Computed values

Compound & Space group & Method & Net magnetic moment [μB per atom] \\
\hline
NaGdCoWO6 & P21 & r2SCAN+U & 0.00 \\
Ba₂Sr₃Mg₃ & Immm, orthorhombic & r2SCAN & 0.00 \\